When SrPtSO6 (space group P312) is calculated with PBEsol, the elastic constant C13 is 63.74 GPa, the elastic constant C33 is 142.3 GPa, the elastic constant C44 is 44.99 GPa, the Poisson's ratio (Hill average) is 0.311, the longitudinal speed of sound in a polycrystal is 5.655 km/s and the transverse speed of sound in a polycrystal is 2.960 km/s.

We ran PBEsol on InAl$_{2}$As$_{2}$Sb (space group I-4m2, no. 119) and found that its elastic constant C13 is 45.55 GPa, its elastic constant C33 is 87.40 GPa, its elastic constant C44 is 40.35 GPa, its Poisson's ratio (Hill average) is 0.277, its Vickers hardness (empirical estimate) is 4.720 GPa and its longitudinal speed of sound in a polycrystal is 4.703 km/s.

We ran PBEsol on ScZn$_{2}$Ge (scandium zinc germanide) (space group P4/mmm, no. 123) and found that its elastic constant C13 is 50.88 GPa, its elastic constant C33 is 145.8 GPa, its elastic constant C44 is 64.34 GPa, its Drude plasma energy (mean over directions) is 5.920 eV, its Drude plasma energy (in the basal plane) is 6.173 eV and its Drude plasma energy (along c) is 5.377 eV.

When Ta2Nb (space group I4/mmm) is calculated with PBEsol, the elastic constant C13 is 159.4 GPa, the elastic constant C33 is 288.7 GPa, the elastic constant C44 is 60.20 GPa, the Poisson's ratio (Hill average) is 0.359, the longitudinal speed of sound in a polycrystal is 4.458 km/s and the transverse speed of sound in a polycrystal is 2.091 km/s.